| Crystal | Symmetry | Case | observed | Method | Remark | Result |
|---|---|---|---|---|---|---|
| ZrCoC | P-62m | (10-10) slab, film thickness 15.4 Å | - | PBEsol+DMFT | - | electronic heat capacity coefficient γ 11.979 mJ/(mol K²) |
| YAg₄Al₂ | I4/mmm | - | - | DFT-r2SCAN | - | energy above hull 38 meV/atom; cohesive energy 3.51 eV/atom; states at Fermi level 0.38 per eV per atom; unenhanced Sommerfeld coefficient 6.23 mJ/(mol K²); density 7.46 g/cm³ |
| ZrW3Fe8 | P3m1 | - | - | DFT-r2SCAN | - | energy above hull 149 meV/atom; cohesive energy 5.48 eV/atom; states at Fermi level 0.88 per eV per atom; unenhanced Sommerfeld coefficient 24.7 mJ/(mol K²); density 11.26 g/cm³; formation energy with spin-orbit coupling 0.097 eV/atom |
| Au4InSb2 | P-1 | - | - | DFT-r2SCAN | - | energy above hull 82 meV/atom; cohesive energy 3.05 eV/atom; states at Fermi level 0.35 per eV per atom; unenhanced Sommerfeld coefficient 5.81 mJ/(mol K²); density 11.88 g/cm³; formation energy with spin-orbit coupling -0.024 eV/atom |
| Y₂ZrZn₃ | P-3m1 | - | - | DFT-r2SCAN | - | energy above hull 49 meV/atom; cohesive energy 3.37 eV/atom; states at Fermi level 0.53 per eV per atom; unenhanced Sommerfeld coefficient 7.56 mJ/(mol K²); density 6.09 g/cm³ |
| AgTeBr₄ | Cccm | - | - | r²SCAN+rVV10 | - | energy above hull 45 meV/atom; cohesive energy 2.29 eV/atom; states at Fermi level 0.15 per eV per atom; unenhanced Sommerfeld coefficient 2.16 mJ/(mol K²); density 5.03 g/cm³; formation energy with spin-orbit coupling -0.350 eV/atom |
| Hf₂ZrRh | P4/mmm | - | - | DFT-r2SCAN | - | energy above hull 30 meV/atom; cohesive energy 6.42 eV/atom; states at Fermi level 0.86 per eV per atom; unenhanced Sommerfeld coefficient 8.08 mJ/(mol K²); density 11.58 g/cm³; formation energy with spin-orbit coupling -0.462 eV/atom |
| Mg₁₄VSn | Amm2 | - | - | DFT-r2SCAN | - | energy above hull 60 meV/atom; cohesive energy 1.98 eV/atom; states at Fermi level 0.36 per eV per atom; unenhanced Sommerfeld coefficient 13.6 mJ/(mol K²); density 2.42 g/cm³; formation energy with spin-orbit coupling 0.011 eV/atom |
| CaGa₂Al | Cmcm | - | - | DFT-r2SCAN | - | energy above hull 102 meV/atom; cohesive energy 3.22 eV/atom; states at Fermi level 0.34 per eV per atom; unenhanced Sommerfeld coefficient 3.20 mJ/(mol K²); density 4.26 g/cm³ |
| Sc3Nb3Ru10B4 | Amm2 | - | - | DFT-r2SCAN | - | energy above hull 4 meV/atom; cohesive energy 6.55 eV/atom; states at Fermi level 0.61 per eV per atom; unenhanced Sommerfeld coefficient 28.8 mJ/(mol K²); density 9.02 g/cm³ |
| Li₂AcPd₃ | P6/mmm | - | - | r²SCAN, harmonic | - | ratio of the lowest phonon gap's upper edge to its lower (1 if there is no gap) by r2SCAN 1.84; zero-point energy by r2SCAN 35.5 meV per atom; vibrational entropy at 298 K by r2SCAN 221.4 J/(mol K) |
| Co-Y-B amorphous alloy (24 at.% Y and 7 at.% B, balance Co) | - | - | - | DFT-r2SCAN | a learned potential made the glass | vibrational entropy at 300 K 3.90 k_B per atom; zero-point energy 34.7 meV/atom |
| ZnAlSbTe | R3m | - | - | a learned potential, quasi-harmonic to first order, at constant pressure, without any electrons' part, on a structure that the potential relaxed and DFT didn't | - | heat capacity at constant pressure at 300 K by a learned potential 93.6 J/(mol K) |
| SrBC2 | P21/c | - | - | r²SCAN+rVV10, harmonic, at constant volume | - | harmonic heat capacity at 298 K by r2SCAN 65.2 J/(mol K) |
| Hf₂V₂Rh | I4/mmm | - | - | DFT-r2SCAN | - | energy above hull 37 meV/atom; cohesive energy 5.89 eV/atom; states at Fermi level 0.77 per eV per atom; unenhanced Sommerfeld coefficient 9.10 mJ/(mol K²); density 11.11 g/cm³; formation energy with spin-orbit coupling -0.398 eV/atom |
| NbCoGa₂ | P4/mmm | - | - | PBEsol+DMFT | - | electronic heat capacity coefficient γ 9.784 mJ/(mol K²) |
| Ir₂Zn₃ | C2/m | - | - | DFT-r2SCAN | - | energy above hull 92 meV/atom; cohesive energy 3.91 eV/atom; states at Fermi level 0.42 per eV per atom; unenhanced Sommerfeld coefficient 5.00 mJ/(mol K²); density 13.88 g/cm³; formation energy with spin-orbit coupling -0.177 eV/atom |
| RuSi | C2/m | - | RuSi (cubic, T^4, P213): density 8.3 g/cm³ | DFT-r2SCAN | - | energy above hull 98 meV/atom; cohesive energy 6.04 eV/atom; states at Fermi level 0.44 per eV per atom; unenhanced Sommerfeld coefficient 2.06 mJ/(mol K²); density 8.45 g/cm³ |
| Pt2SnO6 | C2/m | - | - | r²SCAN+rVV10 | - | vibrational entropy (50 K) 13.5 J/(mol K); vibrational entropy (100 K) 38.7 J/(mol K); vibrational entropy (200 K) 95.4 J/(mol K); vibrational entropy (298 K) 150.3 J/(mol K); vibrational entropy (600 K) 279.9 J/(mol K); vibrational entropy (1000 K) 387.9 J/(mol K) |
| SrIrPtAl2 | P4/nmm | - | - | DFT-r2SCAN | - | energy above hull 31 meV/atom; cohesive energy 5.31 eV/atom; states at Fermi level 0.37 per eV per atom; unenhanced Sommerfeld coefficient 4.35 mJ/(mol K²); density 9.08 g/cm³; formation energy with spin-orbit coupling -0.930 eV/atom |
| BaNi₂In | R-3m | - | - | DFT-r2SCAN | - | energy above hull 101 meV/atom; cohesive energy 3.62 eV/atom; states at Fermi level 0.59 per eV per atom; unenhanced Sommerfeld coefficient 5.60 mJ/(mol K²); density 6.58 g/cm³ |
| Zr₅Ni | Cm | - | - | DFT-r2SCAN | - | energy above hull 64 meV/atom; cohesive energy 5.61 eV/atom; states at Fermi level 1.20 per eV per atom; unenhanced Sommerfeld coefficient 16.92 mJ/(mol K²); density 6.75 g/cm³ |
| Mo₂Ga₂C | P6₃/mmc | -1.6% uniaxial strain parallel to [0001] | - | PBEsol+DMFT | - | electronic heat capacity coefficient γ 5.000 mJ/(mol K²) |
| zinc-blende GaP | F-43m | - | standard entropy 54.89 J/(mol K) (zincblende, 298 K) | DFT-r2SCAN | - | vibrational entropy (50 K) 3.8 J/(mol K); vibrational entropy (100 K) 14.2 J/(mol K); vibrational entropy (200 K) 34.8 J/(mol K); vibrational entropy (298 K) 51.0 J/(mol K); vibrational entropy (600 K) 83.2 J/(mol K); vibrational entropy (1000 K) 108.2 J/(mol K) |